DFT results

r2SCAN gives monoclinic CuRhTe₄ (P2₁/c, monoclinic) a density of 7.93 g/cm³, an energy above competing phases of 10 meV/atom, a cohesive energy of 3.33 eV/atom and a states at Fermi level of 0.17 per eV per atom. r2SCAN gives monoclinic Ni₂Pd₆Au (C2/m, monoclinic) a density of 12.2 g/cm³.